Computed values

crystal	symmetry	functional	result
YbOBr	P4/nmm, tetragonal	r2SCAN+rVV10	exfoliation energy (E_exf) 17.6 meV/Å^2; energy of exfoliation 41 meV atom⁻¹; ionisation energy I of the free-standing layer 7.13 eV; single-layer electron affinity 6.84 eV
GdSI	Pmmn, orthorhombic	r2SCAN+rVV10	exfoliation energy (E_exf) 11.6 meV/Å^2
GaGeCl	Cmcm, orthorhombic	r2SCAN+rVV10	exfoliation energy (E_exf) 14.2 meV/Å^2; energy of exfoliation 38 meV atom⁻¹; ionisation energy I of the free-standing layer 4.95 eV; single-layer electron affinity 4.12 eV; layer thickness between outermost atomic planes 6.83 Å
HfNiBi	Pmma, orthorhombic	r2SCAN+rVV10	exfoliation energy (E_exf) 28.3 meV/Å^2; energy of exfoliation 61 meV atom⁻¹; exfoliation energy relative to a lower-energy bulk stacking 29.5 meV/Å^2; single-layer electronic density of states at the Fermi energy 0.49 per eV per atom; monolayer work function 4.20 eV
Hf2VTe6	C2/m, monoclinic	r2SCAN+rVV10	exfoliation energy (E_exf) 18.7 meV/Å^2; energy of exfoliation 81 meV atom⁻¹; exfoliation energy relative to a lower-energy bulk stacking 21.0 meV/Å^2; single-layer electronic density of states at the Fermi energy 0.31 per eV per atom; monolayer work function 5.31 eV
SnI2O6F2	P21, monoclinic	r2SCAN+rVV10	exfoliation energy (E_exf) 29.0 meV/Å^2; energy of exfoliation 85 meV atom⁻¹; ionisation energy I of the free-standing layer 7.63 eV